First-principles data

Calculations on Ni$_{4}$Ti$_{5}$P$_{4}$ (No. 87) with r2SCAN yield an elastic modulus c$_{16}$ of -5.9 GPa.
With r²SCAN+rVV10, we obtain for Au3Sn2Sb2 (C2/m) an elastic modulus c$_{46}$ of 9.7 GPa.
Calculations on BeSiAsP (Cc) with r2SCAN yield an elastic modulus c$_{44}$ of 85.3 GPa, an elastic modulus c$_{55}$ of 85.2 GPa, an elastic modulus c$_{66}$ of 52.8 GPa, an elastic modulus c$_{15}$ of 0.0 GPa, an elastic modulus c$_{25}$ of 0.0 GPa and an elastic modulus c$_{35}$ of -1.1 GPa.
With r²SCAN+rVV10, we obtain for AuGeF$_{6}$ (No. 2) an elastic modulus c$_{45}$ of 5.2 GPa, an elastic modulus c$_{46}$ of -10.3 GPa and an elastic modulus c$_{56}$ of -16.8 GPa.